Computed values

Formula & Symmetry & Functional & Result \\
\hline
triclinic Bi3Sr4F17 & P1 & r2SCAN & mh* at 15° from [01−1] 3.8 mₑ; hole mass 15° off the a-axis 6.0 mₑ; mh* at 17° from [011] 15 mₑ \\
triclinic AmPbBa2O6 & P-1 & r2SCAN & hole effective mass at 3° from the c* axis 0.46 mₑ; hole mass 4° off the a-axis 4.8 mₑ; mh* (5° from b) 4.8 mₑ \\
C15H10F2O & P-1 & r2SCAN+rVV10 & m*h,b 1.5 mₑ; hole effective mass at 6° from the normal to the bc plane 30 mₑ \\
C17H15N3OS & P-1 & r2SCAN+rVV10 & hole effective mass at 12° from the normal to the bc plane 9.2 mₑ; mh* at 4° from [01−1] 15 mₑ; mh* at 19° from [111] 23 mₑ \\
AgCoCl4 & P2/c & r2SCAN+U+rVV10 & hole effective mass at 3° from the c axis 1.1 mₑ; m*h,b 2.5 mₑ; hole effective mass at 3° from the normal to the bc plane 5.9 mₑ \\
monoclinic U2PaNa2Se6 & C2/m & r2SCAN+rVV10 & m*h,b 4.6 mₑ; hole mass along the a-axis 4.7 mₑ; mh* (⊥ ab plane) 37 mₑ \\
triclinic CrCa2F8 & P-1 & r2SCAN+U & mh* at 16° from [101] 17 mₑ; hole effective mass at 25° from the normal to the bc plane 31 mₑ \\
monoclinic Co2NiO6 & C2/m & r2SCAN+U+rVV10 & mh* at 19° from [10−1] 1.8 mₑ; m*h,b 2.6 mₑ; mh* at 22° from [101] 2.6 mₑ \\
trigonal Fr3CmSb2O6 & P-3m1 & r2SCAN & valence-band hole effective mass within the ab plane 1.4 mₑ; c-axis hole mass mh,c 2.8 mₑ \\
orthorhombic TiMg2NaF8 & Cmmm & r2SCAN+U & m*h,b 14 mₑ; hole mass along the a-axis 22 mₑ \\
tetragonal AlPTe4 & P-42c & r2SCAN+rVV10 & valence-band hole effective mass within the ab plane 1.9 mₑ; c-axis hole mass mh,c 0.36 mₑ \\
CdBO2(OH) & P21/c & r2SCAN & mh* at 20° from [101] 1.4 mₑ; m*h,b 1.6 mₑ; hole mass 24° off the a-axis 17 mₑ \\
triclinic C12H9NO4 & P-1 & r2SCAN+rVV10 & mh* at 3° from [01−1] 11 mₑ; mh* at 25° from [1−1−1] 48 mₑ \\
Pb(N3)Cl & P21/m & r2SCAN & hole mass along the a-axis 0.42 mₑ; m*h,b 1.5 mₑ; mh* (⊥ ab plane) 19 mₑ \\
trigonal RuCoBaO6 & P312 & r2SCAN+U & valence-band hole effective mass within the ab plane 1.5 mₑ; c-axis hole mass mh,c 14 mₑ \\
RbCrI3 & C2/c & r2SCAN+U+rVV10 & hole mass 3° off the a-axis 3.1 mₑ; m*h,b 7.4 mₑ; hole effective mass at 3° from the c* axis 14 mₑ \\